Calculated properties

With GGA-PBEsol, we obtain for Al₂Ga₃N₄P (space group Cm, no. 8) a unit-cell volume (20 atoms) of 247.5 Å³.
Calculations on HfTe₄Tl₄ (space group R3̄, no. 148) with r2SCAN+rVV10 yield a unit-cell volume (hexagonal axes, Z = 9) of 2640 Å³.
Calculations on PbS₂Se₂Sn₃ (space group Cmmm, no. 65) with GGA-PBEsol yield a unit-cell volume (Z = 2) of 408.4 Å³ and a volume per atom of 25.52 Å³.
Calculations on LiCuO2 (space group P21/c) with r²SCAN yield a unit-cell volume (8 atoms) of 73.52 Å³.